Computed values

Q: What does MS2 give for C15 LaRh2?
A: The unit cell volume is 438.0 Å³ and the number of atoms in the cell is 24.

Q: What does r²SCAN give for Fe2TaIn (#225)?
A: The unit cell volume is 240.2 Å³ and the number of formula units Z is 4.

Q: What does r²SCAN give for YPd7Sn2 (#139)?
A: The unit cell volume is 368.0 Å³, the number of atoms in the cell is 20 and the volume per atom is 18.40 Å³.

Q: What does r²SCAN give for MoO2Cl2 (Fmm2)?
A: The unit cell volume (20 atoms) is 439.8 Å³.

Task: estimate the GGA-PBEsol result for Sc2SnSb (#63).
Answer: unit cell volume (Z = 4) 380.6 Å³

Q: What does r²SCAN give for LaDySi (#62)?
A: The unit cell volume is 334.2 Å³, the number of atoms in the cell is 12 and the volume per atom is 27.85 Å³.

Q: What does MS-PBEl give for NbSi2C3 (P63mc)?
A: The unit cell volume is 140.4 Å³ and the number of atoms in the cell is 12.

Task: estimate the r²SCAN result for Zr4Pd4Cu4Ga2AlIn (#121).
Answer: unit cell volume 514.8 Å³ and number of atoms in the cell 32